Compound & Space group & Case & Theory & Zero phonon line (electron capture at charge 0) [eV] & Relaxation energy (electron capture at charge 0) [eV] & Mean phonon energy (electron capture at charge 0) [meV] & Lower bound on the Huang Rhys factor (electron capture at charge 0) & Classical barrier to nonradiative capture (electron capture at charge 0) [eV] & Emission peak if radiative (electron capture at charge 0) [eV] \\
\hline
BaAl(BO3)F2 & P-62c & O on F's site & r2SCAN with HSE06 band edges & 5.40 & 1.64 & 61 & 26.7 & 2.16 & 3.76 \\